| Formula | Space group | Theory | Mean interband ε2 from 800 to 2500 nm |
|---|---|---|---|
| Al₂HfSc | No. 123 | r2SCAN | 26 |